FrPdTe [#12] | r2SCAN+rVV10 | mean Bader basin volume (Fr): 43.8 Å³ | mean Bader basin volume (Pd): 24.0 Å³ | mean Bader basin volume (Te): 41.8 Å³
Co2NiRu3TiW [#24], under an applied pressure of 2 GPa | SCAN | density of states within about 0.4 eV of the Fermi level: 0.893 states/eV per atom